Calculated properties

According to r2SCAN, parawollastonite (CaSiO3) has a wavenumber of the most intense infrared band of 954 1/cm, an intensity of the strongest IR band of 360 km/mol, an IR intensity summed over all modes of 3426 km/mol and a maximum polar LO phonon wavenumber of 1135 1/cm.

At the r2SCAN level, trigonal Y6ZnSi2S14 (#143) shows a wavenumber of the most intense infrared band of 504 1/cm, an intensity of the strongest IR band of 1846 km/mol, an IR intensity summed over all modes of 12374 km/mol and a maximum polar LO phonon wavenumber of 577 1/cm.

According to r2SCAN, orthorhombic BaSi2O5 (#62) has a wavenumber of the most intense infrared band of 1035 1/cm, an intensity of the strongest IR band of 1295 km/mol, an IR intensity summed over all modes of 5107 km/mol and a maximum polar LO phonon wavenumber of 1137 1/cm.

According to r2SCAN, beta-Ga2Se3 has a wavenumber of the most intense infrared band of 214 1/cm, an intensity of the strongest IR band of 223 km/mol, an IR intensity summed over all modes of 1018 km/mol and a maximum polar LO phonon wavenumber of 298 1/cm.

At the r2SCAN level, CaY2O4 (Cmcm) shows a wavenumber of the most intense infrared band of 275 1/cm, an intensity of the strongest IR band of 2071 km/mol, an IR intensity summed over all modes of 5978 km/mol and a maximum polar LO phonon wavenumber of 615 1/cm.

At the r2SCAN level, tetragonal GaAlTeO6 (#102) shows a wavenumber of the most intense infrared band of 517 1/cm, an intensity of the strongest IR band of 2040 km/mol, an IR intensity summed over all modes of 6958 km/mol and a maximum polar LO phonon wavenumber of 824 1/cm.

According to r²SCAN+U and HSE06, monoclinic BaFeCr2O8 (#12) has a wavenumber of the most intense infrared band of 847 1/cm, an intensity of the strongest IR band of 2875 km/mol, an IR intensity summed over all modes of 7799 km/mol and a maximum polar LO phonon wavenumber of 978 1/cm.

At the r2SCAN level, monoclinic LiSbS2 (#15) shows a wavenumber of the most intense infrared band of 56 1/cm, an intensity of the strongest IR band of 632 km/mol, an IR intensity summed over all modes of 2808 km/mol and a maximum polar LO phonon wavenumber of 337 1/cm.

At the r²SCAN+U and HSE06 level, monoclinic Fe2O2(TeO3) (#14) shows a wavenumber of the most intense infrared band of 479 1/cm, an intensity of the strongest IR band of 1165 km/mol, an IR intensity summed over all modes of 8132 km/mol and a maximum polar LO phonon wavenumber of 789 1/cm.

According to r²SCAN and PBEsol+U, rhombohedral Zn2GaCr3Se8 (#166) has a wavenumber of the most intense infrared band of 264 1/cm, an intensity of the strongest IR band of 1214 km/mol, an IR intensity summed over all modes of 2674 km/mol and a maximum polar LO phonon wavenumber of 296 1/cm.

According to r²SCAN+rVV10 and r²SCAN, Ba6PtS5 (C2/m) has a wavenumber of the most intense infrared band of 159 1/cm, an intensity of the strongest IR band of 1259 km/mol, an IR intensity summed over all modes of 4144 km/mol and a maximum polar LO phonon wavenumber of 249 1/cm.

According to r2SCAN, monoclinic KH3PO3F (#14) has a wavenumber of the most intense infrared band of 2816 1/cm, an intensity of the strongest IR band of 2921 km/mol, an IR intensity summed over all modes of 10438 km/mol and a maximum polar LO phonon wavenumber of 2927 1/cm.

At the r²SCAN and HSE06 level, monoclinic Cs2KMn(CN)6 (#14) shows a wavenumber of the most intense infrared band of 2141 1/cm, an intensity of the strongest IR band of 178 km/mol, an IR intensity summed over all modes of 1274 km/mol and a maximum polar LO phonon wavenumber of 2163 1/cm.

At the r2SCAN level, rhombohedral LiBaB9O15 (#161) shows a wavenumber of the most intense infrared band of 1001 1/cm, an intensity of the strongest IR band of 2725 km/mol, an IR intensity summed over all modes of 22421 km/mol and a maximum polar LO phonon wavenumber of 1519 1/cm.

According to r2SCAN, cubic CsAlO2 (#227) has a wavenumber of the most intense infrared band of 855 1/cm, an intensity of the strongest IR band of 1353 km/mol, an IR intensity summed over all modes of 2309 km/mol and a maximum polar LO phonon wavenumber of 924 1/cm.

At the r2SCAN level, orthorhombic CsNa2BO3 (#59) shows a wavenumber of the most intense infrared band of 1134 1/cm, an intensity of the strongest IR band of 1110 km/mol, an IR intensity summed over all modes of 3207 km/mol and a maximum polar LO phonon wavenumber of 1301 1/cm.

According to r²SCAN+rVV10 and r²SCAN, chalcopyrite CdSiSb2 has a wavenumber of the most intense infrared band of 338 1/cm, an intensity of the strongest IR band of 135 km/mol, an IR intensity summed over all modes of 341 km/mol and a maximum polar LO phonon wavenumber of 341 1/cm.

At the r2SCAN level, Zr2N2Se (P63/mmc) shows a wavenumber of the most intense infrared band of 477 1/cm, an intensity of the strongest IR band of 5588 km/mol, an IR intensity summed over all modes of 8416 km/mol and a maximum polar LO phonon wavenumber of 658 1/cm.

At the r²SCAN+U and HSE06 level, MnTaO4 (P-1) shows a wavenumber of the most intense infrared band of 531 1/cm, an intensity of the strongest IR band of 1064 km/mol, an IR intensity summed over all modes of 7873 km/mol and a maximum polar LO phonon wavenumber of 866 1/cm.

At the r2SCAN level, orthorhombic K3NO4 (#62) shows a wavenumber of the most intense infrared band of 904 1/cm, an intensity of the strongest IR band of 652 km/mol, an IR intensity summed over all modes of 2960 km/mol and a maximum polar LO phonon wavenumber of 972 1/cm.

According to r²SCAN+rVV10 and r²SCAN, tetragonal Ba2HfTe2S2 (#139) has a wavenumber of the most intense infrared band of 320 1/cm, an intensity of the strongest IR band of 2124 km/mol, an IR intensity summed over all modes of 4361 km/mol and a maximum polar LO phonon wavenumber of 377 1/cm.

According to r²SCAN+rVV10 and r²SCAN, Al2Se2S (Imm2) has a wavenumber of the most intense infrared band of 311 1/cm, an intensity of the strongest IR band of 619 km/mol, an IR intensity summed over all modes of 1996 km/mol and a maximum polar LO phonon wavenumber of 545 1/cm.

According to r2SCAN, monoclinic SnV4O12 (#5) has a wavenumber of the most intense infrared band of 683 1/cm, an intensity of the strongest IR band of 7285 km/mol, an IR intensity summed over all modes of 19856 km/mol and a maximum polar LO phonon wavenumber of 1075 1/cm.

At the r²SCAN+rVV10 and r²SCAN level, monoclinic CdZnTe2 (#8) shows a wavenumber of the most intense infrared band of 178 1/cm, an intensity of the strongest IR band of 67.6 km/mol, an IR intensity summed over all modes of 504 km/mol and a maximum polar LO phonon wavenumber of 193 1/cm.

At the r2SCAN level, SrZrSiO5 (C2/c) shows a wavenumber of the most intense infrared band of 524 1/cm, an intensity of the strongest IR band of 1218 km/mol, an IR intensity summed over all modes of 8374 km/mol and a maximum polar LO phonon wavenumber of 978 1/cm.

According to r²SCAN+U and HSE06, orthorhombic Ba6Mn5O16 (#64) has a wavenumber of the most intense infrared band of 385 1/cm, an intensity of the strongest IR band of 2927 km/mol, an IR intensity summed over all modes of 22883 km/mol and a maximum polar LO phonon wavenumber of 752 1/cm.

At the r²SCAN+rVV10 and r²SCAN level, monoclinic Ba2P7Br (#11) shows a wavenumber of the most intense infrared band of 116 1/cm, an intensity of the strongest IR band of 164 km/mol, an IR intensity summed over all modes of 984 km/mol and a maximum polar LO phonon wavenumber of 481 1/cm.

According to r2SCAN, BaSr(O2)2 (C2/m) has a wavenumber of the most intense infrared band of 177 1/cm, an intensity of the strongest IR band of 406 km/mol, an IR intensity summed over all modes of 1755 km/mol and a maximum polar LO phonon wavenumber of 388 1/cm.

According to r²SCAN+rVV10 and r²SCAN, trigonal Nb3TeI7 (#156) has a wavenumber of the most intense infrared band of 178 1/cm, an intensity of the strongest IR band of 376 km/mol, an IR intensity summed over all modes of 616 km/mol and a maximum polar LO phonon wavenumber of 274 1/cm.

According to r2SCAN, monoclinic CsNb(PO4)2 (#12) has a wavenumber of the most intense infrared band of 873 1/cm, an intensity of the strongest IR band of 4424 km/mol, an IR intensity summed over all modes of 15581 km/mol and a maximum polar LO phonon wavenumber of 1282 1/cm.

At the r2SCAN level, trigonal BaSi4O9 (#150) shows a wavenumber of the most intense infrared band of 754 1/cm, an intensity of the strongest IR band of 2032 km/mol, an IR intensity summed over all modes of 11348 km/mol and a maximum polar LO phonon wavenumber of 1105 1/cm.

According to r²SCAN+rVV10 and HSE06, monoclinic FeCH3PO3·H2O (#4) has a wavenumber of the most intense infrared band of 1095 1/cm, an intensity of the strongest IR band of 841 km/mol, an IR intensity summed over all modes of 5238 km/mol and a maximum polar LO phonon wavenumber of 3665 1/cm.